First-principles data

Compound; Symmetry; Functional; Remark; Result
CHCuN7; P212121; DFT-HSE06; -; largest sphere-integrated Cu moment magnitude 0.69 Bohr magnetons
quadruple perovskite SmCu3Mn4O12; Im-3; DFT-HSE06; 4f moments left out; "largest sphere-integrated Mn moment magnitude 2.91 Bohr magnetons; largest sphere-integrated Cu moment magnitude 0.73 Bohr magnetons"
triclinic RhPb2F8; P-1; DFT-HSE06; -; largest sphere-integrated Rh moment magnitude 0.61 Bohr magnetons
monoclinic Zn2CdLiF8; C2/m; DFT-HSE06; -; "largest sphere-integrated Zn moment magnitude 0.13 Bohr magnetons; largest sphere-integrated F moment magnitude 0.11 Bohr magnetons"